{"compound": "CuLiKPO₄", "space_group": "No. 18", "method": "derived from HSE06, and from the study of self-trapping (r2SCAN, with the carrier's self-interaction removed), with any spin-orbit correction", "calculated conduction band minimum relative to the small hole polaron level, with any spin-orbit correction to E_g [eV]": 1.67}